DFT results

crystal, symmetry, theory, result
Mg5Sn2Se3I8, P-3m1, r2SCAN+rVV10, unit-cell volume 559.8 Å³; number of atoms in the cell 18
Zr2WIn, P4/mmm, PET-OMat-S (machine-learned potential), unit-cell volume 82.91 Å³; number of formula units Z 1; volume per atom 20.73 Å³
As3 Cu1 Rb2 Si1 Zn1, Pm, r2SCAN+rVV10, unit-cell volume 238.7 Å³; number of atoms in the cell 8
PtP2S6, C2, r2SCAN+rVV10, unit-cell volume (Z = 2) 372.2 Å³
La2 O9 Ti3, P-3m1, r2SCAN, unit-cell volume 174.7 Å³; number of formula units Z 1; volume per atom 12.48 Å³
Bi1 O4 V1, Ama2, r2SCAN, unit-cell volume (Z = 4) 304.1 Å³
FeAs2, Pnnm, r2SCAN+rVV10, unit-cell volume (Z = 2) 89.16 Å³; volume per atom 14.86 Å³
Al1 Pb1 Rh4 Sc2, P4/mmm, HSE06, unit-cell volume (Z = 1) 126.7 Å³
Al2 Fe3 Si4, Cmcm, r2SCAN, unit-cell volume 438.5 Å³; number of formula units Z 4; volume per atom 12.18 Å³
Pb1 Sr1, P4/mmm, PBE, unit-cell volume (2 atoms) 69.12 Å³
Cl2 F4 Ga1 Tl1, C2/m, PBEsol, unit-cell volume 267.0 Å³; number of atoms in the cell 16
CsAuGa, Cmce, r2SCAN, unit-cell volume (24 atoms) 916.3 Å³
LaYBi2, R-3m, HSE06, unit-cell volume (hexagonal axes) 406.3 Å³; number of atoms in the cell 12; volume per atom 33.86 Å³
Pb2Al2O5, Immm, r2SCAN, unit-cell volume (Z = 2) 369.3 Å³
Ag1 In1 Te2, I-42d, PBE, unit-cell volume (Z = 4) 561.0 Å³
ordered GeSe0.25S0.75, Pm, r2SCAN+rVV10, unit-cell volume 185.3 Å³; number of atoms in the cell 8
Ni1 Ti3, Pm-3n, PBEsol, unit-cell volume 115.7 Å³; number of atoms in the cell 8; volume per atom 14.46 Å³
F3 Rb1 S1 Zr1, Pmma, r2SCAN+rVV10, unit-cell volume 251.9 Å³; number of atoms in the cell 12
Cd1 Cs4 H2 Sb2 Zn1, Pm, PBEsol, unit-cell volume 358.6 Å³; number of formula units Z 1
Ni3 Sb4 Th3, I-43d, r2SCAN+rVV10, unit-cell volume 878.8 Å³; number of atoms in the cell 40; volume per atom 21.97 Å³
Pt1 Se8 Sn2 Zr1, P2/m, PET-OMat-S+D3(BJ) (machine-learned potential), unit-cell volume 293.0 Å³; number of formula units Z 1; volume per atom 24.42 Å³
C1b MnRhSb, -, SevenNet-0 (machine-learned potential), unit-cell volume 227.7 Å³; number of atoms in the cell 12
BaGe2, Pnma, HSEsol, unit-cell volume (24 atoms) 703.9 Å³
As1 B2 Bi3 Ga2, C2, r2SCAN, unit-cell volume 376.9 Å³; number of formula units Z 2
Nb2 Ni1 O6, P4_2/mnm, PBEsol, unit-cell volume 199.8 Å³; number of atoms in the cell 18; volume per atom 11.10 Å³
Er1 Rb1 Te3 Zn1, Cmcm, r2SCAN+rVV10, unit-cell volume 798.7 Å³; number of atoms in the cell 24; volume per atom 33.28 Å³
Ag1 Cd1, Pnma, r2SCAN, unit-cell volume (8 atoms) 149.9 Å³
Mg3ZnSnSiO8, R3m, PBEsol, unit-cell volume (hexagonal axes) 440.3 Å³; number of atoms in the cell 42
F4 O4 P2 Sr1, C2/c, r2SCAN+rVV10, unit-cell volume 520.1 Å³; number of atoms in the cell 44; volume per atom 11.82 Å³
Sr2Ti2SnO8, C2/m, HSE06, unit-cell volume 360.5 Å³; number of atoms in the cell 26
Mg1 Ru1 Sc1, P-62m, optB86b-vdW, unit-cell volume (9 atoms) 158.8 Å³; volume per atom 17.64 Å³
In1 Li1 Mg2 S4, I-42m, PBEsol, unit-cell volume (Z = 2) 360.3 Å³